Calculations on Ba2ZnP2 in Ibam with rev-vdW-DF2 yield a total spin moment per formula unit of 0.00 μB.
With LDA, we obtain for hexagonal Nb4H3Se2S6 in P6_3/mmc a total magnetic moment per formula unit of 0.00 μB.
With r²SCAN+rVV10, we obtain for orthorhombic Sr4Sn2Se9 in Pbam a magnetic moment of 0.00 μB/formula unit.
With r²SCAN, we obtain for rhombohedral KMg2Zn2P3 in R-3m a net magnetic moment of 0.00 μB/formula unit.
With GGA-PBEsol, we obtain for cubic Fe13Sn3 in Pm-3m a total spin moment of 28.51 μB/formula unit.
With r²SCAN, we obtain for monoclinic FeNiPd in C2/m a total magnetic moment of 4.07 μB per formula unit.
With LDA, we obtain for tetragonal ZrCrAl6 in P4/mmm a net magnetic moment of 1.26 μB per formula unit.
With r²SCAN, we obtain for alpha-Zr2O(PO4)2 in C2/m a total magnetic moment per formula unit of 0.00 μB.
Calculations on monoclinic Cu2SiS3 in Cc with HSE yield a total spin moment per formula unit of 0.00 μB.
Calculations on trigonal Na2Bi2Fe2O7 in P-3m1 with PBE+U yield a magnetic moment of 0.00 μB per formula unit.
Calculations on tetragonal Fe2B in I4/mcm with revTPSS yield a magnetic moment of 3.8 μB/formula unit.
With r²SCAN, we obtain for monoclinic FeCo2InGa3 in C2/m (remark: doubtful) a magnetic moment of 0.18 μB/formula unit.
Calculations on tetragonal VPd2Ge in I4/mmm with r²SCAN (remark: not the ground state) yield a total magnetic moment of 1.25 μB/formula unit.
With r²SCAN, we obtain for rhombohedral Sr7EuIr2O12 in R32 a total spin moment of 7.00 μB/formula unit.
Calculations on tetragonal CuFe2Co2Ni7 in P-4m2 with vdW-DF-cx (remark: another spin order may be lower) yield a total spin moment of 12.27 μB per formula unit.
Calculations on tetragonal Cs2IrCl4Br2 in I4/mmm with LDA (remark: another spin order may be lower) yield a total spin moment of 0.95 μB per formula unit.